Calculated properties

famatinite-type Ga3InP4 by DFT (PBEsol) -> lowest optical phonon at the zone centre (negative if imaginary) 85.02 cm⁻¹, mean lattice thermal conductivity at 300 K 48.12 W/(m K), lattice thermal conductivity across the c axis at 300 K 49.66 W/(m K), lattice thermal conductivity along the c axis at 300 K 45.02 W/(m K), mean lattice thermal conductivity at 300 K with a single isotope of each element 50.29 W/(m K)
AlBNP (P3m1, trigonal), -1% strain applied along the [1-100] axis by DFT (PBEsol) -> lowest optical phonon at the zone centre (negative if imaginary) 177.7 cm⁻¹
rock-salt LaS (Fm-3m, cubic), ε_biax = -2.4% in the (001) plane by DFT (PBE) -> lowest optical phonon at the zone centre (negative if imaginary) 241.6 cm⁻¹
zinc-blende AlAs (F-43m, cubic), +1.5% strain applied along the [001] axis by DFT-LDA -> lowest optical phonon at the zone centre (negative if imaginary) 359.5 cm⁻¹